First-principles data

crystal, symmetry, theory, remark, Pugh's ductility index (B/G), longitudinal acoustic velocity [km/s], shear sound velocity [km/s], average sound velocity [km/s], Θ_D [K], minimum phonon thermal conductivity [W/m-K]
Mg4ScNb3N8, R-3m, DFT (r2SCAN), "metallic, and in good metals electrons carry most of the heat", 1.39, 8.91, 5.40, 5.97, 811, 2.3
Co4IrAl5, P4/mmm, DFT (r2SCAN), "metallic, and in good metals electrons carry most of the heat", 1.50, 6.85, 4.07, 4.51, 589, 1.6
La2Ni4GaSi3, P-4m2, DFT (r2SCAN), "metallic, and in good metals electrons carry most of the heat", 2.44, 5.37, 2.77, 3.10, 363, 0.94
C18H12Br5Fe2N6S6, R3, r2SCAN+rVV10, -, 2.51, 3.02, 1.54, 1.73, 209, 0.56
AgV4Te8, F-43m, r2SCAN+rVV10, "metallic, and in good metals electrons carry most of the heat", 2.85, 3.41, 1.67, 1.87, 188, 0.43
KMoP2O7, P21/c, r2SCAN+U, -, 1.50, 5.47, 3.25, 3.60, 443, 1.1
NbRu3Al2, P4/mmm, DFT (r2SCAN), "metallic, and in good metals electrons carry most of the heat", 1.92, 6.67, 3.70, 4.12, 506, 1.3
Cs8Au3Br4, C2/m, r2SCAN+rVV10, -, 2.45, 1.95, 1.00, 1.12, 91, 0.16